According to PET-OMAD-S (machine-learned potential), D022 NbAl3 has a unit-cell volume (Z = 2) of 125.3 Å³.
At the B1WC level, cubic Mg2HgPb [Fm-3m] shows a unit-cell volume (Z = 4) of 360.4 Å³.
According to revPBE+D3, Be2(BO3)(OH) [Pbca] has a unit-cell volume of 522.2 Å³, a number of atoms in the cell of 64 and a volume per atom of 8.160 Å³.
According to DFT (r2SCAN), monoclinic Ba8PdPt4 [Cm] has a unit-cell volume (26 atoms) of 996.6 Å³.
At the DFT (r2SCAN) level, half-Heusler TiPtGe [F-43m] shows a unit-cell volume of 210.6 Å³ and a number of formula units Z of 4.
At the vdW-DF-cx level, 1T-TaTe2 [P-3m1] shows a unit-cell volume (Z = 1) of 78.27 Å³.
At the DFT (PBEsol) level, Li3PTe4 [P-43m] shows a unit-cell volume of 305.5 Å³, a number of formula units Z of 1 and a volume per atom of 38.18 Å³.
At the hybrid DFT (HSE06) level, rhombohedral Sr4Pb4S4TeSe3 [R3m] shows a unit-cell volume (hexagonal axes) of 1414 Å³, a number of atoms in the cell of 48 and a volume per atom of 29.45 Å³.
At the hybrid DFT (HSE06) level, orthorhombic Au3Ag [Pmm2] shows a unit-cell volume (Z = 1) of 70.34 Å³.
According to DFT (r2SCAN), monoclinic RbAuH2S2 [Pm] has a unit-cell volume (6 atoms) of 131.8 Å³.
At the DFT (r2SCAN) level, cubic CeN [Fm-3m] shows a unit-cell volume (8 atoms) of 131.1 Å³ and a volume per atom of 16.39 Å³.
At the rigid-ion Morse (force field) level, orthorhombic Ca2ZnO3 [Immm] shows a unit-cell volume (12 atoms) of 146.2 Å³.
According to DFT (r2SCAN), rhombohedral MgZrO3 [R-3] has a unit-cell volume (hexagonal axes) of 347.1 Å³, a number of formula units Z of 6 and a volume per atom of 11.57 Å³.
At the DFT (r2SCAN) level, orthorhombic HgZn3Se3Te [Imm2] shows a unit-cell volume of 824.2 Å³, a number of formula units Z of 4 and a volume per atom of 25.76 Å³.
According to r2SCAN+D3(BJ)-ATM, trigonal CsLuS2O8 [P-3m1] has a unit-cell volume (Z = 1) of 213.2 Å³ and a volume per atom of 17.76 Å³.
At the rVV10 level, monoclinic ScTeBr [C2/m] shows a unit-cell volume of 419.3 Å³ and a number of formula units Z of 4.